DFT results

potassium lead fluoride (KPb2F5) [P21/c]; r²SCAN; volume of the conventional unit cell (Z = 4): 546.6 Å³
chromium sulfide (CrS) [Pbcm]; GGA-PBE; volume of the conventional unit cell (Z = 4): 121.8 Å³
In2Ga6As6BiP [Pm]; PET-OMat-S (machine-learned potential); volume of the conventional unit cell (Z = 1): 415.2 Å³
Al3N2P [Imm2]; SevenNet-0 (machine-learned potential); volume of the conventional unit cell (Z = 2): 158.5 Å³; volume per atom: 13.21 Å³
Al8PAs7 [Cm]; GFN1-xTB (tight binding); volume of the conventional unit cell: 691.8 Å³; number of formula units Z: 2; volume per atom: 21.62 Å³
LuNi5 intermetallic [P6/mmm]; HSE (remark: doubtful); volume of the conventional unit cell: 80.14 Å³; number of formula units Z: 1; volume per atom: 13.36 Å³
calcium copper nickel oxide (Ca2CuNiO6) [P4/mmm]; PET-OMat-S (machine-learned potential); volume of the conventional unit cell: 110.8 Å³; number of atoms in the cell: 10
VCo3 intermetallic [P63/mmc]; r²SCAN; volume of the conventional unit cell (24 atoms): 259.9 Å³
Ca4FeZr4Ge7O28 [P1]; r²SCAN; volume of the conventional unit cell (Z = 1): 593.1 Å³; volume per atom: 13.48 Å³
cadmium zinc oxide (CdZn4O5) [Cmc21]; HSE; volume of the conventional unit cell: 507.2 Å³; number of formula units Z: 4
Zr2SSe2Te [Pm]; LDA; volume of the conventional unit cell: 144.9 Å³; number of formula units Z: 1
CuZnO2 [Pmc21]; SevenNet-l3i5 (machine-learned potential); volume of the conventional unit cell (Z = 2): 96.71 Å³